formula	method	work of separation [J/m²]	shortest distance across [Å]	interface dipole [eV]
AgCoO2(10-10) (P6_3/mmc) grown on Mg2NF(001) (I4_1/amd)	r²SCAN+rVV10	0.886	1.96	0.870